{"formula": "Ir3ScGe7", "sg": "R-3c", "xc": "DFT (r2SCAN)", "CIE L*": 77, "a* value": 2, "yellowness (b*)": 1, "metric chroma C*_ab": 2}
{"formula": "Pd8SbAs2", "sg": "C2/m", "xc": "DFT (r2SCAN)", "CIE L*": 77, "a* value": -1, "yellowness (b*)": 8, "metric chroma C*_ab": 8}
{"formula": "AlMnCrW", "sg": "F-43m", "xc": "DFT (r2SCAN)", "CIE L*": 79, "a* value": -2, "yellowness (b*)": -4, "metric chroma C*_ab": 4}
{"formula": "IrWNb14", "sg": "Cmmm", "xc": "DFT (r2SCAN)", "CIE L*": 82, "a* value": 0.00, "yellowness (b*)": 3, "metric chroma C*_ab": 3}
{"formula": "GaIn10Mg4", "sg": "I4/m", "xc": "DFT (r2SCAN)", "CIE L*": 92, "a* value": 0.00, "yellowness (b*)": 3, "metric chroma C*_ab": 3}
{"formula": "Zn3Au3Y", "sg": "R-3", "xc": "DFT (r2SCAN)", "CIE L*": 83, "a* value": -1, "yellowness (b*)": 3, "metric chroma C*_ab": 4}
{"formula": "YScW4", "sg": "F-43m", "xc": "DFT (r2SCAN)", "CIE L*": 83, "a* value": -4, "yellowness (b*)": 1, "metric chroma C*_ab": 4}
{"formula": "Sc3NS2", "sg": "P-3m1", "xc": "DFT (r2SCAN)", "CIE L*": 56, "a* value": 20, "yellowness (b*)": 25, "metric chroma C*_ab": 32}
{"formula": "ZnAuAg6Ba2", "sg": "C2/m", "xc": "DFT (r2SCAN)", "CIE L*": 84, "a* value": 0.00, "yellowness (b*)": 6, "metric chroma C*_ab": 6}
{"formula": "Ir5MoTi4", "sg": "P4/mmm", "xc": "DFT (r2SCAN)", "CIE L*": 81, "a* value": 0.00, "yellowness (b*)": -1, "metric chroma C*_ab": 1}
{"formula": "Ru2LaGeC", "sg": "Cmcm", "xc": "DFT (r2SCAN)", "CIE L*": 74, "a* value": 2, "yellowness (b*)": -1, "metric chroma C*_ab": 3}
{"formula": "InMgSc2N", "sg": "P4/mmm", "xc": "DFT (r2SCAN)", "CIE L*": 73, "a* value": -3, "yellowness (b*)": 0.00, "metric chroma C*_ab": 3}
{"formula": "AuCuMnCr", "sg": "I-4m2", "xc": "DFT (r2SCAN)", "CIE L*": 76, "a* value": 0.00, "yellowness (b*)": -1, "metric chroma C*_ab": 1}
{"formula": "La3YIn2", "sg": "Pmc21", "xc": "DFT (r2SCAN)", "CIE L*": 81, "a* value": 0.00, "yellowness (b*)": 4, "metric chroma C*_ab": 4}
{"formula": "InFe4Ta", "sg": "F-43m", "xc": "DFT (r2SCAN)", "CIE L*": 79, "a* value": -2, "yellowness (b*)": 3, "metric chroma C*_ab": 4}
{"formula": "Zr6As2S", "sg": "C2/m", "xc": "DFT (r2SCAN)", "CIE L*": 77, "a* value": -1, "yellowness (b*)": 3, "metric chroma C*_ab": 3}